r2SCAN meta-GGA gives Ca2IrCu3Sn4 in P-4m2 an enthalpy of formation of -0.33 eV/atom.

r2SCAN+rVV10 predicts that amorphous In85Sn8Al7 oxide (remark: a learned potential made the glass; this method failed its lab check; its conductivities tend to be low) has a κ_AF(300 K) of 0.799 W m⁻¹ K⁻¹ and a thermal diffusivity (300 K) of 0.321 mm²/s.

r2SCAN shifted to the HSE06 gap predicts that Ba2CuO2Cl in R-3m has an E_onset (direct absorption, α = 1/μm) of 3.94 eV, a calculated excess of the optical onset over the energy gap of 0.05 eV, an E_onset (direct absorption, α = 10/μm) of 4.31 eV, a linear absorption coefficient (direct transitions, 589 nm) of 0.00 per μm and a theoretical maximum power conversion efficiency of a 0.5 μm thick solar cell from direct absorption of 0.1 %.

r2SCAN+U+rVV10 predicts that KCoBr4 in Fddd has a magnitude of C_Q(Co) of 150 MHz, a highest ν_NQR(Co) of 31.3 MHz, a principal EFG component V_zz at the Br site of 25.9 ×10²¹ V/m², a Br-site field-gradient asymmetry parameter of 0.09, a magnitude of C_Q(Br) of 193 MHz and a highest ν_NQR(Br) of 96.6 MHz.

HSE06 hybrid DFT predicts that C6H16Cl2N2Pd in Cc has a calculated band-gap energy of 4.09 eV.

HSE06 hybrid DFT gives ordered In0.5Al0.5P in I-42d a calculated band-gap energy of 2.35 eV. In the lab, In0.5Al0.5P (alloy, F-43m) shows a smallest direct gap of 2.61 eV (film, 6e+17 carriers per cm³, p-type cladding layer in laser structure, photoreflectance).

HSE06 + spin-orbit coupling predicts that Mg2Ir5SiB2 in P4/mbm has a σ_a/τ (undoped, 300 K) of 200 ×10¹⁸ per Ω m s, a σ_a/τ (undoped, 600 K) of 200 ×10¹⁸ per Ω m s, a σ_a/τ (undoped, 900 K) of 200 ×10¹⁸ per Ω m s, an intrinsic c-axis conductivity per unit relaxation time (σ_c/τ) at T = 300 K of 470 ×10¹⁸ per Ω m s, an intrinsic c-axis conductivity per unit relaxation time (σ_c/τ) at T = 600 K of 470 ×10¹⁸ per Ω m s and an intrinsic c-axis conductivity per unit relaxation time (σ_c/τ) at T = 900 K of 460 ×10¹⁸ per Ω m s.

r2SCAN shifted to the HSE06 gap gives Ba2CrO5 in I4mm a zero-frequency electronic refractive index of 2.10, an ε_inf of 4.42, a refractive index at 589 nm of 2.22, a long-wavelength birefringence of 0.140, a Δn(589 nm) of 0.213 and an E_onset (direct absorption, α = 1/μm) of 2.76 eV.